First-principles data

Ba$_3$CaO$_9$Os$_2$ (P$\bar{3}$m1, #164) / r2SCAN / in-plane electron effective mass m*$_{ab}$ 1.6 m_e / effective electron mass in the c direction 2.0 m_e
CaFeSi (P4/nmm, #129) / r2SCAN / ⟨μ$_{spin}$(Fe)⟩ including induced moments 2.61 μB